[PET-OMat-S (machine-learned potential)] AsIn₂Sb in P-4m2, No. 115: volume of the conventional unit cell = 132.1 Å³, number of atoms in the cell = 4
[PET-OMAD-S+D3(BJ) (machine-learned potential)] Cd₄MgSSe₄ in P1, No. 1: volume of the conventional unit cell (10 atoms) = 261.3 Å³
[r²SCAN] cobalt nickel germanide CoNiGe₂ in Pmn2₁, No. 31: volume of the conventional unit cell (8 atoms) = 104.5 Å³
[GGA-PBE] Tl3AsS3 in R3m: volume of the conventional unit cell (hexagonal axes) = 611.7 Å³, number of formula units Z = 3
[PET-MAD-S 1.6 (machine-learned potential)] calcium ruthenium rhodium nitride Ca₂RuRhN₂ in Pmmm, No. 47: volume of the conventional unit cell = 94.00 Å³, number of formula units Z = 1, volume per atom = 15.67 Å³
[HSEsol] PbBr2 in P21/c: volume of the conventional unit cell (12 atoms) = 398.0 Å³, volume per atom = 33.17 Å³
[r2SCAN+U+rVV10] calcium iron oxide Ca₄Fe₉O₁₇ in P1, No. 1: volume of the conventional unit cell (Z = 1) = 349.8 Å³
[PET-MAD-S 1.6 (machine-learned potential)] Zr-V compound ZrV₃ in Fm-3m, No. 225: volume of the conventional unit cell = 248.6 Å³, number of atoms in the cell = 16
[r²SCAN] calcium manganese copper silicide Ca₂MnCuSi₂ in P4/nmm, No. 129: volume of the conventional unit cell (Z = 2) = 239.3 Å³, volume per atom = 19.94 Å³
[optPBE-vdW] NbSe₆Te₂V₃ in P3m1, No. 156: volume of the conventional unit cell (Z = 1) = 278.6 Å³, volume per atom = 23.21 Å³
[GGA-PBE] La₃Mo₂N₃O₄ in Immm, No. 71: volume of the conventional unit cell (Z = 2) = 330.7 Å³
[MACE-MPA-0 (machine-learned potential)] C₃Ge₄Si in P3m1, No. 156: volume of the conventional unit cell = 120.8 Å³, number of atoms in the cell = 8
[GGA-PBE] Ge₅Sn in I-4m2, No. 119: volume of the conventional unit cell (Z = 2) = 310.7 Å³
[r2SCAN+U] Mn₄O₇S in P1, No. 1: volume of the conventional unit cell (12 atoms) = 191.8 Å³, volume per atom = 15.98 Å³
[r2SCAN+U] bismuth magnesium scandium oxide BiMg₁₆ScO₁₉ in P2₁/m, No. 11: volume of the conventional unit cell = 771.8 Å³, number of formula units Z = 2, volume per atom = 10.43 Å³
[MACE-MPA-0 (machine-learned potential)] Cu₂GeHgS₃Se in Cm, No. 8: volume of the conventional unit cell = 342.1 Å³, number of atoms in the cell = 16